Task: estimate the DFT (PBEsol) result for BV (I41/amd, #141).
Answer: cell volume (16 atoms) 141.5 Å³

Task: estimate the DFT (r2SCAN) result for As2Ta (C2/m, #12).
Answer: cell volume (Z = 4) 216.6 Å³ and volume per atom 18.05 Å³

Task: estimate the DFT (r2SCAN) result for Ag3TaTe2Se2 (Cmm2).
Answer: cell volume (16 atoms) 507.0 Å³

Task: estimate the SevenNet-l3i5 (machine-learned potential) result for MgLa2CrO6 (R-3).
Answer: cell volume (hexagonal axes, 30 atoms) 364.5 Å³

Q: What does DFT (r2SCAN) give for rock salt GeSe?
A: The cell volume (Z = 4) is 177.2 Å³ and the volume per atom is 22.15 Å³.

Q: What does DFT (r2SCAN) give for GdO13Pb4Sb3 (R3m, #160)?
A: The cell volume (hexagonal axes) is 929.9 Å³ and the number of atoms in the cell is 63.

Q: What does r2SCAN+rVV10 give for As3Se2 (R-3m, #166)?
A: The cell volume (hexagonal axes) is 336.8 Å³, the number of formula units Z is 3 and the volume per atom is 22.45 Å³.

Task: estimate the DFT (LDA) result for ScH2Cl (P6/mmm).
Answer: cell volume (4 atoms) 50.30 Å³

Task: estimate the r2SCAN+D3(BJ)-ATM result for N2TaZr3 (Cmcm, #63).
Answer: cell volume (Z = 4) 365.8 Å³ and volume per atom 15.24 Å³

Q: What does r2SCAN+rVV10 give for AgAsPPr (Pnma, #62)?
A: The cell volume is 336.8 Å³, the number of atoms in the cell is 16 and the volume per atom is 21.05 Å³.

Q: What does DFT (r2SCAN) give for Ba2Zn4GaSn3 (P-4m2)?
A: The cell volume is 246.5 Å³ and the number of formula units Z is 1.

Task: estimate the r2SCAN+rVV10 result for SiCH3 (P-3, #147).
Answer: cell volume (Z = 2) 99.80 Å³ and volume per atom 9.980 Å³